Task: estimate the rev-vdW-DF2 result for CoMoS<sub>2</sub>Se<sub>2</sub> (Cm).
Answer: conventional cell volume (Z = 2) 217.8 Å³

Q: What does BEEF-vdW give for stannite Cu2CdSnSe4 (I-42m)?
A: The conventional cell volume (Z = 2) is 418.1 Å³ and the volume per atom is 26.13 Å³.